GaAs [P4_2/mnm] was studied in r2SCAN + spin-orbit coupling (remark: The undoped crystal's own electrons and holes change the coefficient by 10 μV/K or more up to 10¹⁸ per cm³ at 900 K, and the second set's often at heavier doping and lower temperature too. Those values hang on the gap, and on giving electrons and holes the same relaxation time. r2SCAN usually makes a gap too narrow. HSE06 gives these bands a gap of 1.24 eV), where its undoped a-axis Seebeck coefficient at 600 K equals -404 μV K⁻¹, its undoped a-axis Seebeck coefficient at 900 K equals -294 μV K⁻¹, its undoped thermopower at 600 K with ∇T along c equals -384 μV K⁻¹ and its undoped thermopower at 900 K with ∇T along c equals -290 μV K⁻¹. Within r2SCAN + spin-orbit coupling, YbMgGa4 [P-6m2] (remark: The undoped crystal's own electrons and holes change the coefficient by 10 μV/K or more up to 10²¹ per cm³ at 300 K, up to 10²¹ at 600 K and up to 10²¹ at 900 K, and the second set's often at heavier doping and lower temperature too. Those values, of which some even have their sign reversed, hang on the overlap, and on giving electrons and holes the same relaxation time. r2SCAN can close a real gap. HSE06 gives these bands no gap) is found to have an undoped a-axis Seebeck coefficient at 300 K of -36 μV K⁻¹, an undoped a-axis Seebeck coefficient at 600 K of -59 μV K⁻¹, an undoped a-axis Seebeck coefficient at 900 K of -68 μV K⁻¹, an undoped thermopower at 300 K with ∇T along c of -14 μV K⁻¹, an undoped thermopower at 600 K with ∇T along c of -23 μV K⁻¹ and an undoped thermopower at 900 K with ∇T along c of -29 μV K⁻¹. CaBi2PdO6 [R3] was studied in r2SCAN + spin-orbit coupling (remark: The undoped crystal's own electrons and holes change the coefficient by 10 μV/K or more up to 10¹⁸ per cm³ at 900 K, and the second set's often at heavier doping and lower temperature too. Those values hang on the gap, and on giving electrons and holes the same relaxation time. r2SCAN usually makes a gap too narrow. HSE06 gives these bands a gap of 2.23 eV), where its undoped a-axis Seebeck coefficient at 600 K equals -690 μV K⁻¹, its undoped a-axis Seebeck coefficient at 900 K equals -514 μV K⁻¹, its undoped thermopower at 600 K with ∇T along c equals -311 μV K⁻¹ and its undoped thermopower at 900 K with ∇T along c equals -324 μV K⁻¹. CuSbAs2 [I-42d] was studied in r2SCAN + spin-orbit coupling (remark: The undoped crystal's own electrons and holes change the coefficient by 10 μV/K or more up to 10²⁰ per cm³ at 300 K, up to 10²⁰ at 600 K and up to 10²¹ at 900 K, and the second set's often at heavier doping and lower temperature too. Those values hang on the overlap, and on giving electrons and holes the same relaxation time. r2SCAN can close a real gap. HSE06 gives these bands no gap), where its undoped a-axis Seebeck coefficient at 300 K equals 8 μV K⁻¹, its undoped a-axis Seebeck coefficient at 600 K equals 8 μV K⁻¹, its undoped a-axis Seebeck coefficient at 900 K equals 7 μV K⁻¹, its undoped thermopower at 300 K with ∇T along c equals -7 μV K⁻¹, its undoped thermopower at 600 K with ∇T along c equals -14 μV K⁻¹ and its undoped thermopower at 900 K with ∇T along c equals -13 μV K⁻¹. SrMg2Sb2 [P-3m1] was studied in HSE06 + spin-orbit coupling, where its undoped a-axis Seebeck coefficient at 600 K equals -410 μV K⁻¹, its undoped a-axis Seebeck coefficient at 900 K equals -333 μV K⁻¹, its undoped thermopower at 600 K with ∇T along c equals 641 μV K⁻¹ and its undoped thermopower at 900 K with ∇T along c equals 426 μV K⁻¹. ThCN [C2/m] was studied in r2SCAN + spin-orbit coupling, where its Seebeck coefficient at zero doping and T = 900 K equals 267 μV K⁻¹. Within HSE06 + spin-orbit coupling, ZnTa2N4 [Fd-3m] is found to have a Seebeck coefficient at zero doping and T = 600 K of -453 μV K⁻¹ and a Seebeck coefficient at zero doping and T = 900 K of -320 μV K⁻¹. Within r2SCAN + spin-orbit coupling, CuGa2AsTe2 [I-4m2] (remark: The undoped crystal's own electrons and holes change the coefficient by 10 μV/K or more up to 10¹⁹ per cm³ at 600 K and up to 10¹⁹ at 900 K, and the second set's often at heavier doping and lower temperature too. Those values, of which some even have their sign reversed, hang on the gap, and on giving electrons and holes the same relaxation time. r2SCAN usually makes a gap too narrow. HSE06 gives these bands a gap of 0.77 eV) is found to have an undoped a-axis Seebeck coefficient at 300 K of -340 μV K⁻¹, an undoped a-axis Seebeck coefficient at 600 K of -228 μV K⁻¹, an undoped a-axis Seebeck coefficient at 900 K of -182 μV K⁻¹, an undoped thermopower at 600 K with ∇T along c of -234 μV K⁻¹ and an undoped thermopower at 900 K with ∇T along c of -188 μV K⁻¹. Within r2SCAN + spin-orbit coupling, CuInMo2O8 [C2/c] (remark: The undoped crystal's own electrons and holes change the coefficient by 10 μV/K or more up to 10¹⁹ per cm³ at 600 K and up to 10²⁰ at 900 K, and the second set's often at heavier doping and lower temperature too. Those values, of which some even have their sign reversed, hang on the gap, and on giving electrons and holes the same relaxation time. r2SCAN usually makes a gap too narrow. HSE06 gives these bands a gap of 1.18 eV) is found to have an intrinsic thermopower along the third most conductive direction at 300 K of -21 μV K⁻¹, an intrinsic thermopower along the third most conductive direction at 600 K of -14 μV K⁻¹ and an intrinsic thermopower along the third most conductive direction at 900 K of -28 μV K⁻¹. Within r2SCAN + spin-orbit coupling, Cu2ZnGeTe2S2 [C2] (remark: The undoped crystal's own electrons and holes change the coefficient by 10 μV/K or more up to 10¹⁹ per cm³ at 600 K and up to 10²⁰ at 900 K, and the second set's often at heavier doping and lower temperature too. Those values, of which some even have their sign reversed, hang on the gap, and on giving electrons and holes the same relaxation time. r2SCAN usually makes a gap too narrow. HSE06 gives these bands a gap of 0.93 eV) is found to have an intrinsic thermopower along the third most conductive direction at 300 K of -316 μV K⁻¹, an intrinsic thermopower along the third most conductive direction at 600 K of -139 μV K⁻¹ and an intrinsic thermopower along the third most conductive direction at 900 K of -80 μV K⁻¹. Within HSE06 + spin-orbit coupling, ZnIn4P4S [R3m] is found to have an undoped a-axis Seebeck coefficient at 900 K of -430 μV K⁻¹ and an undoped thermopower at 900 K with ∇T along c of -833 μV K⁻¹. AuSnAs [C2] was studied in r2SCAN + spin-orbit coupling (remark: The undoped crystal's own electrons and holes change the coefficient by 10 μV/K or more up to 10¹⁹ per cm³ at 300 K, up to 10²⁰ at 600 K and up to 10²⁰ at 900 K, and the second set's often at heavier doping and lower temperature too. Those values, of which some even have their sign reversed, hang on the gap, and on giving electrons and holes the same relaxation time. r2SCAN usually makes a gap too narrow. HSE06 gives these bands a gap of 0.14 eV), where its intrinsic thermopower along the third most conductive direction at 300 K equals -102 μV K⁻¹, its intrinsic thermopower along the third most conductive direction at 600 K equals -134 μV K⁻¹ and its intrinsic thermopower along the third most conductive direction at 900 K equals -123 μV K⁻¹.